Calculations on Hf₃AlP (Cmcm) with GGA-PBEsol yield a unit-cell volume (Z = 4) of 385.9 Å³. With GGA-PBEsol, we obtain for NaMg₄PAs₂ (P4/mmm) a unit-cell volume (8 atoms) of 184.9 Å³ and a volume per atom of 23.11 Å³. Calculations on Y₃BiTe (Pnma) with r2SCAN+rVV10 yield a unit-cell volume of 591.4 Å³, a number of atoms in the cell of 20 and a volume per atom of 29.57 Å³. Calculations on anti-K2NiF4-type K₄OBr₂ with vdW-DF-cx yield a unit-cell volume (Z = 2) of 440.0 Å³ and a volume per atom of 31.43 Å³.